InGa2Al in P4/mmm
functional: r²SCAN
cell volume: 77.85 Å³
number of formula units Z: 1

triclinic RbNiO$_2$ in P$\bar{1}$, No. 2
functional: r²SCAN
unit-cell volume (24 atoms): 388.6 Å³

orthorhombic CdAsP in I2$_1$2$_1$2$_1$, No. 24
functional: GGA-PBEsol
unit cell volume: 277.6 Å³
number of atoms in the cell: 12

rhombohedral LaTa$_2$Fe$_9$ in R$\bar{3}$m, No. 166
functional: r²SCAN
conventional cell volume (hexagonal axes, 36 atoms): 514.1 Å³

orthorhombic SrPbHf$_2$O$_6$ in Imm2, No. 44
functional: HSE
unit cell volume: 276.2 Å³
number of atoms in the cell: 20
volume per atom: 13.81 Å³

KSiO(OH)3 in R3
functional: r²SCAN+rVV10
unit cell volume (hexagonal axes, Z = 3): 306.7 Å³

monoclinic Ba$_2$Sr$_3$CaO$_6$ in C2/m, No. 12
functional: r²SCAN
conventional cell volume (24 atoms): 431.1 Å³

spinel CdCr$_2$O$_4$
functional: GGA-PBEsol
cell volume (56 atoms): 632.7 Å³
volume per atom: 11.30 Å³

Ta3W2 in I4/mmm
functional: r²SCAN
cell volume (10 atoms): 170.5 Å³
volume per atom: 17.05 Å³

CsCl-type LiAu in Pm$\bar{3}$m, No. 221
functional: GGA-PBE
volume of the unit cell (2 atoms): 30.54 Å³

rhombohedral ScCl$_3$ in R$\bar{3}$, No. 148
functional: revTPSS
remark: it relaxed far from the starting structure
conventional cell volume (hexagonal axes): 797.8 Å³
number of atoms in the cell: 24

monoclinic LiN$_3$ in C2/m, No. 12
functional: r²SCAN
volume of the conventional unit cell (Z = 2): 85.52 Å³

tetragonal NaAgC$_2$ in P4/mmm, No. 123
functional: r²SCAN
cell volume (Z = 1): 73.48 Å³

orthorhombic FeTl$_5$Cd in Ama2, No. 40
functional: GGA-PBEsol
unit cell volume (28 atoms): 686.3 Å³

hexagonal La$_7$Ni$_3$ in P6$_3$mc, No. 186
functional: PET-OMat-S (machine-learned potential)
unit cell volume (20 atoms): 568.9 Å³

tetragonal CdAl$_2$S$_4$ in I4/m, No. 87
functional: HSE
cell volume: 329.5 Å³
number of atoms in the cell: 14

trigonal Al$_3$B$_3$Sb$_4$As$_2$ in P3m1, No. 156
functional: AM05
volume of the unit cell (12 atoms): 259.5 Å³
volume per atom: 21.63 Å³

La2Pt2Hg in Immm
functional: GGA-PBEsol
unit-cell volume: 232.2 Å³
number of atoms in the cell: 10
volume per atom: 23.22 Å³

trigonal Tl$_2$IrF$_6$ in P$\bar{3}$m1, No. 164
functional: r²SCAN
volume of the conventional unit cell: 147.2 Å³
number of formula units Z: 1
volume per atom: 16.36 Å³

chalcopyrite MgSiP$_2$ in I$\bar{4}$2d, No. 122
functional: PET-OMAD-S (machine-learned potential)
unit cell volume (16 atoms): 331.4 Å³
volume per atom: 20.71 Å³

tetragonal SrCo$_2$In$_2$ in I4/mmm, No. 139
functional: PET-OMat-S (machine-learned potential)
volume of the conventional unit cell: 209.7 Å³
number of formula units Z: 2

trigonal GaAl$_2$As$_3$ in P3m1, No. 156
functional: PET-OMat-S+D3(BJ) (machine-learned potential)
unit cell volume: 137.0 Å³
number of formula units Z: 1
volume per atom: 22.83 Å³

CrCuB in Cmcm
functional: r²SCAN
cell volume: 115.9 Å³
number of formula units Z: 4

orthorhombic Sr$_2$AuSi$_3$ in Fmmm, No. 69
functional: r²SCAN
volume of the unit cell: 1131 Å³
number of atoms in the cell: 48